Simulation summary

We ran r²SCAN+rVV10 on K2RbGeSe3 (C2/m) and found that its distance to the convex hull is 6 meV atom⁻¹, its E_coh per atom is 3.28 eV per atom and its volumetric mass density is 3.50 g cm⁻³.